Crystal; Space group; Functional; Result
CoPt3Sc2Si4; #115; r2SCAN; "average volume of scandium atoms by Bader partitioning 11.1 Å³; average volume of cobalt atoms by Bader partitioning 13.0 Å³; average volume of platinum atoms by Bader partitioning 24.9 Å³; average volume of silicon atoms by Bader partitioning 11.5 Å³"
Al2Cu2HfMgPd2; #115; r2SCAN; "average volume of magnesium atoms by Bader partitioning 5.4 Å³; average volume of hafnium atoms by Bader partitioning 12.9 Å³; average volume of palladium atoms by Bader partitioning 23.8 Å³; average volume of copper atoms by Bader partitioning 17.1 Å³; average volume of aluminum atoms by Bader partitioning 10.4 Å³"